DFT results

compound & space group & system & functional & remark & result \\
\hline
amorphous Sc₀.₈Y₀.₂O₁.₅ in contact with 1L-MoS₂ & - & - & r²SCAN with hybrid band edges & a learned potential made the glass; this method failed its lab check & electron barrier 3.212 eV \\
CuPb₂O₂Cl₂ & #139 & - & r²SCAN+U+rVV10 & - & volume 17.9 Å³ per atom \\
gallium nitride & #186 & migration of the As interstitial, wurtzite, charge state +3 & HSE06 & - & migration barrier (within the (0 0 1) plane) 1.19 eV \\
Nd₂K₂Sb₂O & #139 & - & PBEsol & - & formation energy -1.36 eV per atom \\